First-principles data

According to r2SCAN+U, NaMnS2O8 (space group C2/m) has a unit cell volume (24 atoms) of 292.1 Å³. At the WC level, AlIn3SbP3 (space group Pmm2) shows a unit cell volume of 209.1 Å³ and a number of atoms in the cell of 8. According to r2SCAN, the tungsten iron boride W4FeB4 (space group Immm) has a unit cell volume (Z = 2) of 189.2 Å³. At the PBEsol level, the strontium titanium tin oxide SrTi2SnO6 (space group P4/mmm) shows a unit cell volume of 118.6 Å³ and a number of formula units Z of 1. At the PET-OMAD-S (machine-learned potential) level, the zirconium niobium molybdenum carbide ZrNb2MoC4 (space group R-3m) shows a unit cell volume (hexagonal axes, 24 atoms) of 268.1 Å³ and a volume per atom of 11.17 Å³. At the PBEsol level, the hafnium zirconium titanium nitride Hf2ZrTi3N6 (space group C2/m) (remark: doubtful: it relaxed to a cell whose proportions differ from the given one's by over 8%) shows a unit cell volume (24 atoms) of 250.9 Å³. According to PBEsol, the hafnium zirconium tin oxide Hf2ZrSnO8 (space group P-4m2) has a unit cell volume of 132.8 Å³, a number of atoms in the cell of 12 and a volume per atom of 11.07 Å³. According to r2SCAN, the Cs-Sc-Pb compound CsScPb (space group P4/nmm) has a unit cell volume of 241.6 Å³ and a number of atoms in the cell of 6. According to PET-MAD-S 1.6 (machine-learned potential), Ga2BAsSb2 (space group I-4m2) has a unit cell volume of 233.8 Å³, a number of formula units Z of 2 and a volume per atom of 19.48 Å³. According to LDA, RuNbN (space group P4/nmm) has a unit cell volume of 73.58 Å³ and a number of atoms in the cell of 6. According to r2SCAN+rVV10, SbSe2 (space group C2/m) has a unit cell volume of 658.6 Å³, a number of formula units Z of 8 and a volume per atom of 27.44 Å³. At the r2SCAN level, the thorium palladium arsenide ThPdAs2 (space group P4/nmm) shows a unit cell volume (8 atoms) of 166.4 Å³. At the PBEsol level, the Co-Ni-Ag compound Co2NiAg (space group Pmm2) shows a unit cell volume (4 atoms) of 48.15 Å³. At the SevenNet-l3i5 (machine-learned potential) level, the mercury hafnium zirconium silicide Hg2HfZrSi2 (space group P-3m1) (remark: doubtful: it relaxed to a cell whose proportions differ from the given one's by over 8%) shows a unit cell volume (6 atoms) of 116.2 Å³. According to PBEsol, the Fe-Pt-Ni compound Fe2PtNi9 (space group Cmmm) has a unit cell volume (24 atoms) of 263.4 Å³ and a volume per atom of 10.98 Å³. According to PBEsol, the silver copper selenide AgCuSe (space group Cmcm) has a unit cell volume of 230.8 Å³, a number of atoms in the cell of 12 and a volume per atom of 19.23 Å³. At the PET-OMat-S (machine-learned potential) level, L10 PdMn (space group P4/mmm) (remark: doubtful: it relaxed to a cell whose proportions differ from the given one's by over 8%) shows a unit cell volume of 30.38 Å³ and a number of atoms in the cell of 2. According to r2SCAN, the Ti-In-Al compound Ti3In2Al (space group P4/mmm) has a unit cell volume of 108.7 Å³ and a number of atoms in the cell of 6. According to PET-OMat-S (machine-learned potential), hexagonal Ni2In (space group P63/mmc) has a unit cell volume (Z = 2) of 84.05 Å³. According to BKS (force field), high quartz (SiO2) has a unit cell volume (9 atoms) of 124.3 Å³. At the r2SCAN+rVV10 level, the potassium phosphide K7P3 (space group R-3m) shows a unit cell volume (hexagonal axes) of 1907 Å³, a number of atoms in the cell of 60 and a volume per atom of 31.79 Å³. At the PET-OMat-S+D3(BJ) (machine-learned potential) level, Ga2Al5As7 (space group C2) shows a unit cell volume (Z = 2) of 639.0 Å³. According to r2SCAN, SnHg2SiP4 (space group Ama2) has a unit cell volume of 748.1 Å³ and a number of formula units Z of 4. According to r2SCAN, the Mg-Co-Ni compound MgCoNi14 (space group Amm2) has a unit cell volume of 346.2 Å³ and a number of formula units Z of 2.